Crystal  Space group  System  Functional  Remark  Result  measured
WPt2  Immm  (110) surface, ending in WPt2 over WPt2  r2SCAN  -  surface relaxation Δz of the outer W atoms (relative to the slab center, outward positive) -0.11 Å; surface relaxation Δz of the outer Pt atoms (relative to the slab center, outward positive) 0.01 Å  -
rhombohedral samarium metal  -  -  r2SCAN0  perhaps far from converged in the k-mesh  θ_D 192 K  Debye temperature 166 K (rhombohedral, low-temperature value)